RbLi2AcI6 (No. 148)
functional: r²SCAN+rVV10
nearest neighbours (Li–I): 3.00 Å
nearest neighbours (Ac–I): 3.25 Å
nearest neighbours (Rb–I): 3.62 Å

KCu7S4 (No. 1)
functional: DFT-r2SCAN
nearest neighbours (Cu–S): 2.23 Å
nearest neighbours (K–S): 3.19 Å

CuNi3O6 (No. 65)
functional: r²SCAN+U
nearest neighbours (Ni–O): 1.80 Å
nearest neighbours (Cu–O): 1.89 Å

RbPuH2Br8 (P-1)
functional: r²SCAN+rVV10
nearest neighbours (H–Br): 1.45 Å
nearest neighbours (Pu–Br): 2.65 Å
nearest neighbours (Rb–Br): 3.57 Å